At the r2SCAN+rVV10 level, GaSb(110) on InS(010) shows an interfacial work of separation of 0.86 J/m^2, a smallest cross-interface atomic separation of 2.34 Å and an interface dipole potential of -1.14 eV.
According to r2SCAN, YPdTeO6 in P-31c has an avg. spin mag. moment per Pd (own + induced) of 1 Bohr magnetons.
According to r2SCAN, Gd2ReO5 in P4/n has an average net Bader charge per Gd atom of 2.20 e, an average net Bader charge per Re atom of 1.95 e and an average net Bader charge per O atom of -1.27 e.
According to r2SCAN+rVV10, Sc2Ti5Ge2N10 in P2/m has a smallest eigenvalue of the plasma frequency tensor of 0.21 eV, an intermediate-to-maximum principal plasma frequency ratio of 0.91, a solar absorptivity of a planar surface of 51 %, a visible light transmission (VLT) at 10 nm film thickness of 73 %, a −ε_1/ε_2 at 633 nm of 0.00 and an optical reflectivity at a wavelength of 633 nm of 14 %.
At the r2SCAN level, Ba2Ni2Ga3 in C2/m shows a magnitude of e²qQ/h at the Ni site of 10.1 MHz and a highest NQR transition frequency for Ni of 5.75 MHz.
According to r2SCAN, La2GaN3 in C2/c (at 600 K) has a phonon frequency below which 50% of the heat is carried of 49 cm-1 and a phonon frequency below which 90% of the heat is carried of 259 cm-1.
At the r2SCAN level, Fe3Co in Cmme shows an unscreened plasma frequency of 6.42 eV, a root-mean-square Fermi velocity of 5.51 ×10⁵ m/s, a ρλ of 9.44 ×10⁻¹⁶ Ω m², a smallest principal plasma frequency of 6.32 eV, a maximum plasma frequency of 6.52 eV and a resistivity–mean free path product along the best axis of 8.02 ×10⁻¹⁶ Ω m².
At the r2SCAN level, Ag2Cr2SnS6 in C2/m (300 K) shows a phonon frequency below which 50% of the heat is carried of 57 cm-1 and a phonon frequency below which 90% of the heat is carried of 145 cm-1.